At the r2SCAN level, tetragonal AgHgSbO<sub>4</sub> (space group #82) shows a lowest ω<sub>opt</sub>(Γ) (< 0 if imaginary) of -50.55 cm-1.
At the PBEsol level, cubic Zr<sub>3</sub>InN (space group #221) shows a lowest ω<sub>opt</sub>(Γ) (< 0 if imaginary) of 137.8 cm-1.
According to MACE-MPA-0 (machine-learned potential), MoMn4 (space group I4/m) has a lowest ω<sub>opt</sub>(Γ) (< 0 if imaginary) of 106.3 cm-1.
At the PBEsol level, InAl3AsSb3 (space group R3m) shows a lowest ω<sub>opt</sub>(Γ) (< 0 if imaginary) of 36.69 cm-1.
At the r2SCAN level, cubic Sr<sub>2</sub>AlAsO<sub>6</sub> (space group #225) (+2% strain along the [111] axis, no transverse cell relaxation) shows a lowest ω<sub>opt</sub>(Γ) (< 0 if imaginary) of 115.1 cm-1, a direction-averaged optical dielectric constant of 3.829 and a static refractive index n(0) averaged over directions of 1.957.
According to HSE06, tetragonal K<sub>2</sub>GeMoN<sub>4</sub> (space group #82) has a lowest ω<sub>opt</sub>(Γ) (< 0 if imaginary) of 79.10 cm-1.
According to HSEsol, rhombohedral Gd<sub>6</sub>TeO<sub>12</sub> (space group #148) has a lowest ω<sub>opt</sub>(Γ) (< 0 if imaginary) of 90.76 cm-1.
At the MACE-MPA-0 (machine-learned potential) level, rhombohedral TaMo<sub>6</sub> (space group #166) (under biaxial strain of +2% in the (0001) plane) shows a lowest ω<sub>opt</sub>(Γ) (< 0 if imaginary) of 144.9 cm-1.
According to r2SCAN, trigonal RbHgBiF<sub>6</sub> (space group #149) has a lowest ω<sub>opt</sub>(Γ) (< 0 if imaginary) of -54.40 cm-1, a direction-averaged optical dielectric constant of 2.367, a static refractive index n(0) averaged over directions of 1.538 and a birefringence (n<sub>e</sub> − n<sub>o</sub>) of -0.163.
At the r2SCAN level, trigonal Cu<sub>3</sub>CdZn<sub>2</sub>Te<sub>6</sub> (space group #156) shows a lowest ω<sub>opt</sub>(Γ) (< 0 if imaginary) of 19.50 cm-1.
At the PBEsol level, cubic RhBiSe (space group #198) (pressurized to 10 GPa) shows a lowest ω<sub>opt</sub>(Γ) (< 0 if imaginary) of 79.70 cm-1.
According to PET-OMat-S (machine-learned potential), orthorhombic V<sub>3</sub>Mn (space group #65) has a lowest ω<sub>opt</sub>(Γ) (< 0 if imaginary) of 128.2 cm-1.
At the PBEsol level, rhombohedral ScSbCr<sub>2</sub>O<sub>6</sub> (space group #146) (remark: not the ground state) shows a lowest ω<sub>opt</sub>(Γ) (< 0 if imaginary) of 127.4 cm-1.
At the HSE06 level, rhombohedral MnSiO<sub>3</sub> (space group #148) (under biaxial strain of +0.8% in the (0001) plane) shows a lowest ω<sub>opt</sub>(Γ) (< 0 if imaginary) of 171.5 cm-1.
At the PBEsol level, orthorhombic ordered SrSe<sub>0.8</sub>Te<sub>0.2</sub> (space group #71) ([001] axis strained uniaxially by +3.6%) shows a lowest ω<sub>opt</sub>(Γ) (< 0 if imaginary) of 56.90 cm-1, a direction-averaged optical dielectric constant of 5.556 and a static refractive index n(0) averaged over directions of 2.357.
At the PBEsol level, rhombohedral ordered AlP<sub>0.5</sub>Sb<sub>0.5</sub> (space group #160) (pressurized to 3 GPa) shows a lowest ω<sub>opt</sub>(Γ) (< 0 if imaginary) of 35.50 cm-1, an orientation-averaged phonon thermal conductivity at 300 K of 15.14 W/m·K, a phonon thermal conductivity κ<sub>ph</sub> in the plane normal to c at 300 K of 18.74 W/m·K and a directionally averaged lattice thermal conductivity at 300 K without isotope scattering of 15.27 W/m·K.
According to PBEsol, rhombohedral Hf<sub>2</sub>TiN<sub>2</sub> (space group #166) has a lowest ω<sub>opt</sub>(Γ) (< 0 if imaginary) of 82.77 cm-1.
At the r2SCAN level, trigonal Zn<sub>2</sub>Hg<sub>4</sub>Se<sub>5</sub>Te (space group #156) (under biaxial strain of +3% in the (10-10) plane) shows a lowest ω<sub>opt</sub>(Γ) (< 0 if imaginary) of 17.56 cm-1.
According to r2SCAN, orthorhombic CdBe<sub>2</sub>S<sub>2</sub>Se (space group #44) ([100] axis strained uniaxially by +0.8%) has a lowest ω<sub>opt</sub>(Γ) (< 0 if imaginary) of 86.87 cm-1, a direction-averaged optical dielectric constant of 5.557 and a static refractive index n(0) averaged over directions of 2.357.
At the SevenNet-0 (machine-learned potential) level, rhombohedral PbSnS<sub>2</sub> (space group #160) shows a lowest ω<sub>opt</sub>(Γ) (< 0 if imaginary) of 33.12 cm-1.
According to PET-OMAD-S (machine-learned potential), fluorite-type PtSn<sub>2</sub> (under biaxial strain of -2.4% in the (110) plane) has a lowest ω<sub>opt</sub>(Γ) (< 0 if imaginary) of 121.5 cm-1.
According to HSE06, rhombohedral PdNiSn<sub>4</sub> (space group #166) (lattice parameters set to CoNiSn<sub>4</sub> values) has a lowest ω<sub>opt</sub>(Γ) (< 0 if imaginary) of 69.80 cm-1.
According to PET-OMat-S (machine-learned potential), MgCd3SSe3 (space group R3m) (+2% biaxial strain in the (0001) plane) has a lowest ω<sub>opt</sub>(Γ) (< 0 if imaginary) of 30.71 cm-1.
At the HSE12s level, tetragonal CaY<sub>2</sub>AlO (space group #123) shows a lowest ω<sub>opt</sub>(Γ) (< 0 if imaginary) of 137.6 cm-1.
According to PET-MAD-S 1.6 (machine-learned potential), rhombohedral BaSrIrGa (space group #160) has a lowest ω<sub>opt</sub>(Γ) (< 0 if imaginary) of 58.27 cm-1.
According to PBEsol, tetragonal LaCo<sub>2</sub>Ge<sub>2</sub> (space group #139) has a lowest ω<sub>opt</sub>(Γ) (< 0 if imaginary) of 130.9 cm-1.
According to PET-OMat-S (machine-learned potential), Sc2Hf2BiSb (space group I4mm) has a lowest ω<sub>opt</sub>(Γ) (< 0 if imaginary) of 68.78 cm-1.
According to PET-OMAD-S (machine-learned potential), SrAg2Te2 (space group P-3m1) has a lowest ω<sub>opt</sub>(Γ) (< 0 if imaginary) of 36.26 cm-1.
At the r2SCAN level, monoclinic InGa<sub>2</sub>Al<sub>3</sub>As<sub>4</sub>Sb<sub>2</sub> (space group #8) (+3% strain along the [100] axis, no transverse cell relaxation) shows a lowest ω<sub>opt</sub>(Γ) (< 0 if imaginary) of 48.49 cm-1.
According to EAM (force field), hexagonal FeCo<sub>7</sub> (space group #187) has a lowest ω<sub>opt</sub>(Γ) (< 0 if imaginary) of 50.31 cm-1.
At the PET-OMat-S (machine-learned potential) level, Ba2Fe2O5 (space group P4/mmm) (remark: not the ground state) shows a lowest ω<sub>opt</sub>(Γ) (< 0 if imaginary) of 89.06 cm-1.
According to PBEsol, monoclinic CsKAgSb (space group #11) (-3.6% (001) biaxial strain, out-of-plane dimension fixed) has a lowest ω<sub>opt</sub>(Γ) (< 0 if imaginary) of 48.67 cm-1.